DFT results

At the vdW-DF2 level, Ta2Re4Mo in C2/m shows a near-Fermi-level density of states (DOS, window half-width ≈ 0.2 eV) of 0.800 states/eV per atom.
According to PBEsol, NiAl2S4 in C2/m, No. 12 (on the lattice of NiCr2S4) has a near-Fermi-level density of states (DOS, window half-width ≈ 0.2 eV) of 0.418 states/eV per atom.
According to HSE06, Y3PdAg2 in P4/mmm, No. 123 (on the lattice of Sc3PdAg2) has a near-Fermi-level density of states (DOS, window half-width ≈ 0.2 eV) of 0.572 states/eV per atom.
According to PBEsol, Ni2AgCu5 in C2/m, No. 12 (+1% biaxial strain in the (010) plane) (remark: doubtful: the average over energy may be far from the value at the Fermi level itself, and can even change the other way) has a near-Fermi-level density of states (DOS, window half-width ≈ 0.2 eV) of 0.557 states/eV per atom.
At the TM level, Y2HfN3 in P-3m1 shows a near-Fermi-level density of states (DOS, window half-width ≈ 0.2 eV) of 0.184 states/eV per atom.
At the GAM level, Ag4Pt3 in Imm2, No. 44 shows a near-Fermi-level density of states (DOS, window half-width ≈ 0.2 eV) of 0.559 states/eV per atom.
According to r2SCAN, Sr4Sn3Si in Pmm2 (+3% uniaxial strain along [001], other dimensions held) has a near-Fermi-level density of states (DOS, window half-width ≈ 0.2 eV) of 0.368 states/eV per atom, a total energy per atom referenced to zero strain of 6.082 meV per atom and a uniaxial normal stress (compression negative) of 1.879 GPa.
At the LDA level, Au2SiSe3 in Imm2 shows a near-Fermi-level density of states (DOS, window half-width ≈ 0.2 eV) of 0.316 states/eV per atom.